Computed values

Formula, Space group, Theory, Remark, Result
niobium indium carbide, "R-3m, rhombohedral", r²SCAN, -, magnetic moment per formula unit 0.00 μB
CePuCl₆, "P-6, hexagonal", r2SCAN+U, -, total magnetic moment 6.0 μB per formula unit
Fe₃Au₈, "C2/m, monoclinic", PBEsol, another spin order may be lower, magnetic moment per formula unit 9.47 μB
Na₂MnTa₃O₈, "R3m, rhombohedral", r²SCAN, another spin order may be lower, total magnetic moment 2.00 μB per formula unit
TaCoPtZn, "F-43m, cubic", r²SCAN, -, magnetic moment per formula unit 0.00 μB
Zn4AsTe2Br, I-4, r2SCAN+rVV10, -, total magnetic moment per formula unit 0.00 μB
PbMoS4, Cmmm, PBEsol, -, magnetic moment 0.34 μB per formula unit
Er₃Mo₂B₁₀, "P6/mmm, hexagonal", PBE, 4f moments left out, magnetic moment 0.00 μB/formula unit
body-centered orthorhombic beryllium dihydride, -, r²SCAN, -, net magnetic moment 0.00 μB per formula unit
Tl₂MnSnS₄, "I-42m, tetragonal", PBEsol+U, -, magnetic moment 0.00 μB per formula unit
K₄NiBr₆, "R-3c, rhombohedral", r2SCAN+U+rVV10, -, magnetic moment 2.00 μB per formula unit
TlMoCl₆, "R-3m, rhombohedral", r2SCAN+U+rVV10, -, magnetic moment 1.00 μB per formula unit
GeTcO₄, "Cmmm, orthorhombic", HSE06, -, net magnetic moment 0.00 μB per formula unit
W₁₃Co₇Ni₆, "R-3m, rhombohedral", PBE, another spin order may be lower, magnetic moment per formula unit 1.79 μB
L21 TiCo₂Sn, -, PBEsol, -, net magnetic moment 1.98 μB/formula unit
Rh₂In₂Sb, "P-3m1, trigonal", r²SCAN, -, magnetic moment 0.00 μB/formula unit
Cr2GaN, R-3m, PBEsol, another spin order may be lower, magnetic moment 0.66 μB/formula unit
NiPd₂Zn, "P4/mmm, tetragonal", r²SCAN, -, total magnetic moment 1.10 μB per formula unit
L10 NiFe, P4/mmm, r2SCAN+rVV10, -, total magnetic moment per formula unit 3.48 μB
PdGa₂, "Fm-3m, cubic", r²SCAN, -, net magnetic moment 0.00 μB/formula unit
BeNi₇Sn₈(BO₃)₁₆, "R-3, rhombohedral", r2SCAN+U, the magnetic order is undecided, total magnetic moment 2.00 μB per formula unit
Cr3Si, Pm-3n, r²SCAN, in its own antiferromagnetic order, magnetic moment per formula unit 0.00 μB
CsIr(SO₄)₂, "C2/m, monoclinic", HSE06, -, total spin moment per formula unit 0.00 μB
TiNiGe, Pnma, BEEF-vdW, -, total magnetic moment per formula unit 0.00 Bohr magnetons
Co5Ge2Si3, P2/m, r2SCAN+rVV10, another spin order may be lower, magnetic moment per formula unit 3.66 μB
MnPtSi₂, "P2₁, monoclinic", r²SCAN, another spin order may be lower, total magnetic moment per formula unit 1.38 Bohr magnetons
ZnIn2GeN4, I-42m, r²SCAN, -, total magnetic moment 0.00 μB per formula unit
Sr2AlO4, I4/mmm, r²SCAN, -, magnetic moment per formula unit 1.00 μB
Pd₃NiAu₂, "P4/mmm, tetragonal", r²SCAN, another spin order may be lower, total magnetic moment 1.57 μB per formula unit
thallous tungstate, "C2, monoclinic", r2SCAN+rVV10, -, total magnetic moment 0.00 μB per formula unit
Li3TmCuO4, Pmm2, r²SCAN, 4f moments left out, total magnetic moment per formula unit 0.00 μB
Nb3Mn3C, I41md, r²SCAN, -, total magnetic moment 2.23 μB per formula unit